Simulation summary

We ran r²SCAN+rVV10 shifted to the HSE06 gap on C₁₃H₁₆ClCuN₃O₃ (P1̄) and found that its 589 nm refractive index along an indicatrix axis inclined at 26° to a is 1.55, its refractive index (589 nm, 37° from c) is 1.86 and its real part of the refractive index at 589 nm with the electric field 36° off the b axis is 1.97.
We ran revTPSS on Ni₂Cu₇Sn₃ (P3m1) and found that its average DOS within approximately ±0.4 eV of the Fermi level is 0.318 states/eV per atom.
We ran r²SCAN + SOC on hole transport in InGaF₆ (R3̄) (remark: The holes are so heavy that they may hop rather than move in bands, which the calculation assumes) and found that its peak τ-scaled power factor σS²/τ at 300 K is 16 ×10¹⁰ W/(m K² s), its peak τ-scaled power factor σS²/τ at 600 K is 15 ×10¹⁰ W/(m K² s) and its peak τ-scaled power factor σS²/τ at 900 K is 13 ×10¹⁰ W/(m K² s).
We ran r²SCAN+D3(BJ) on IF₅ (iodine(V) fluoride) (Cmc2₁) (+2% biaxial strain parallel to (001)) and found that its computed min. direct gap is 5.311 eV.